When LiCrO2 (P3m1) is calculated with r²SCAN+U, the volume of the conventional unit cell (Z = 1) is 37.80 Å³.
When AsLa2O2PPd2 (P4mm, no. 99) is calculated with DFT-PBEsol, the unit cell volume (Z = 1) is 141.6 Å³.
We ran BEEF-vdW on FeCoGa (I4mm) and found that its unit cell volume is 73.71 Å³ and its number of formula units Z is 2.
When calcium tungstate (I41/a, no. 88) is calculated with r²SCANh, the volume of the conventional unit cell (Z = 4) is 310.1 Å³ and the volume per atom is 12.92 Å³.
When Cu3InMg4 (P4/mmm, no. 123) is calculated with r²SCAN+D3(BJ), the unit cell volume (8 atoms) is 131.3 Å³.
We ran DFT-PBEsol on Pd5Cu4 (I4/mmm) and found that its volume of the conventional unit cell is 238.4 Å³ and its number of formula units Z is 2.
We ran DFT-r2SCAN on β-lithium arsenate and found that its cell volume is 165.8 Å³, its number of formula units Z is 2 and its volume per atom is 10.36 Å³.
When chalcopyrite CdSnAs2 (I-42d) is calculated with MS2, the unit cell volume is 453.3 Å³ and the number of formula units Z is 4.
We ran DFT-r2SCAN on BNbPt (Cmcm, no. 63) and found that its volume of the unit cell (Z = 4) is 152.0 Å³ and its volume per atom is 12.67 Å³.
When CoMo2Ru (P4/mmm, no. 123) is calculated with DFT-r2SCAN, the cell volume V (Z = 1) is 54.72 Å³.
When Pt5Ta (P-62m, no. 189) is calculated with DFT-r2SCAN, the cell volume V is 93.38 Å³ and the number of formula units Z is 1.
We ran PET-MAD-S 1.6+D3(BJ) (machine-learned potential) on Cr2GaNaO8 (C2/m, no. 12) and found that its unit-cell volume is 307.0 Å³, its number of atoms in the cell is 24 and its volume per atom is 12.79 Å³.